Task: estimate the r²SCAN+rVV10 result for the OsO₂(110)/Cu(111) interface.
Answer: work of separation 1.97 J/m², work of adhesion (at most twice the metal's surface energy) 1.97 J/m², contact angle 86 degrees and spacing 1.50 Å

Q: What does r²SCAN+rVV10 give for cubic Cu₂O(111) with a hexagonal InGaO₃(0001) overlayer?
A: The work of separation is 1.25 J/m², the shortest distance across is 1.84 Å and the interface dipole is -0.40 eV.

Task: estimate the r²SCAN+rVV10 result for cubic AlAs(110) with a cubic NiO(100) overlayer, coincidence cell 2.
Answer: work of separation 0.978 J/m², shortest distance across 1.82 Å and interface dipole -1.16 eV

Q: What does r²SCAN+rVV10 give for the MgGa₂O₄(001)/Rh(001) interface (remark: this method failed a lab check: a work of adhesion's change between two substrates)?
A: The work of separation is 1.35 J/m², the work of adhesion (at most twice the metal's surface energy) is 1.35 J/m² and the contact angle is 124 degrees.